formula  symmetry  functional  result
KNiFe2Br8  P1  r²SCAN+U+rVV10  cell volume V (Z = 1) 356.9 Å³
potassium hydrosulfide (KHS)  R3m  r²SCAN+rVV10  cell volume V (hexagonal axes) 201.4 Å³; number of formula units Z 3
Ta2WO8  Cm  PET-OMat-S (machine-learned potential)  cell volume V (Z = 2) 318.1 Å³
NbIr3  Pm-3m  r²SCAN+rVV10  cell volume V (4 atoms) 58.81 Å³
Li2Pd3O4  Immm  MACE-MPA-0 (machine-learned potential)  cell volume V 207.1 Å³; number of atoms in the cell 18
Li4NbCo3O8  R-3m  MACE-MPA-0 (machine-learned potential)  cell volume V (hexagonal axes) 461.9 Å³; number of formula units Z 3
chalcopyrite AgAlS2  I-42d  DFT-r2SCAN  cell volume V (16 atoms) 339.7 Å³; volume per atom 21.23 Å³
ZrPtNiZn  I-4m2  DFT-r2SCAN  cell volume V 122.6 Å³; number of atoms in the cell 8
4H-zinc sulfide  -  RPBE  cell volume V (8 atoms) 167.6 Å³
InSn2Te3  P-3m1  r²SCAN+rVV10  cell volume V 185.3 Å³; number of formula units Z 1
YScAl4  F-43m  HISS  cell volume V 458.5 Å³; number of atoms in the cell 24
TaGeAs  I4mm  PET-OMat-S (machine-learned potential)  cell volume V 100.1 Å³; number of atoms in the cell 6